Calculated properties

Task: estimate the PBE+D3(BJ) result for SSeTi (Imm2).
Answer: cell volume V 473.3 Å³ and number of atoms in the cell 24

Q: What does PET-OMat-S (machine-learned potential) give for intermetallic TaW$_2$Nb (Immm)?
A: The cell volume V is 136.6 Å³ and the number of formula units Z is 2.

Task: estimate the PBE+U result for CaEuHg (Pnma).
Answer: cell volume V (Z = 4) 413.2 Å³

Task: estimate the rev-vdW-DF2 result for Tl2Sn3Se3Cl2 (Imm2).
Answer: cell volume V 580.6 Å³ and number of atoms in the cell 20

Task: estimate the r²SCAN result for intermetallic SrPtZn (P6$_3$/mmc).
Answer: cell volume V 141.0 Å³ and number of atoms in the cell 6

Task: estimate the PET-OMAD-S (machine-learned potential) result for strontium magnesium arsenide (SrMg$_2$As$_2$) (P$\bar{3}$m1).
Answer: cell volume V (Z = 1) 122.7 Å³

Task: estimate the vdW-DF-cx result for NiTlSb2 (P-4m2).
Answer: cell volume V 117.6 Å³, number of atoms in the cell 4 and volume per atom 29.40 Å³

Q: What does PET-OMAD-S (machine-learned potential) give for GeMoSi$_5$W$_2$ (Fmm2)?
A: The cell volume V (Z = 4) is 489.2 Å³.